Simulation summary

- TiRh$_3$ [Pm$\bar{3}$m]: HSE12s D(E) averaged from about 0.4 eV below to about 0.4 eV above E$_F$ 0.566 states/eV per atom
- R-3 La4Ti3O12(10-14) on Amm2 BaTiO3(100): r2SCAN+rVV10 with HSE06 band edges valence band offset (film relative to the substrate) 0.04 eV, conduction band offset (film relative to the substrate) 1.02 eV
- AgGaO(SO$_4$) [C2/c]: r2SCAN meta-GGA C$_{11}$ 104 GPa, C$_{12}$ 58.2 GPa, C$_{13}$ 54.5 GPa, C$_{22}$ 200 GPa, C$_{23}$ 85.6 GPa, C$_{33}$ 213 GPa
- Y$_2$Ti$_2$O$_5$S$_2$ [I4/mmm]: Boltzmann equation in r2SCAN relative coherence contribution to the lattice thermal conductivity at 300 K (BTE, r2SCAN) 6.88 %, max-to-min anisotropy ratio of the phonon thermal conductivity at 300 K from r²SCAN BTE calculations 2.44, worst-direction phonon thermal conductivity k$_{ph}$ at 300 K (Boltzmann transport, r2SCAN) 3.69 W/mK, average relative linewidth ⟨Γ/ω⟩ at 300 K from the r2SCAN phonon Boltzmann equation 2.78 %, average lattice thermal conductivity at 300 K (r2SCAN) 7.24 W/mK
- C$_8$H$_9$N$_3$O$_2$S$_2$ [P$\bar{1}$]: HSE06 hybrid DFT calculated direct band gap 3.55 eV, calculated fundamental gap including spin–orbit effects 3.53 eV
- CsRb$_2$CdF$_5$ [Immm]: r2SCAN+SOC r2SCAN-calculated gap including spin-orbit effects 5.04 eV
- Ag$_2$HgSnS$_4$ [I$\bar{4}$2m]: r2SCAN+rVV10 average volume of silver atoms by Bader partitioning 22.2 Å³, average volume of mercury atoms by Bader partitioning 24.9 Å³, average volume of tin atoms by Bader partitioning 18.8 Å³, average volume of sulfur atoms by Bader partitioning 26.6 Å³
- Ag2AuIn [I-4m2]: r2SCAN meta-GGA mean ε2 over 800–2500 nm (interband only, no Drude term) 18
- Th$_2$AsI$_2$ [P$\bar{3}$m1]: r2SCAN+rVV10 volume per atom 34 A^3/atom
- AlGaN$_2$(000$\bar{1}$) covered by Ti$_2$Ga: r2SCAN with HSE06 band edges (remark: this method failed its lab check) electron injection barrier 0.86 eV, hole injection barrier 3.33 eV
- Li$_3$NbO$_4$ [I$\bar{4}$3m]: r2SCAN meta-GGA compression modulus 104 GPa
- Ba$_3$Ti$_2$O$_7$ [Fmm2], -1.5% uniaxial strain along [010]: RS-DDH+SOC calculated smallest valence-to-conduction band gap at the same k-point 4.505 eV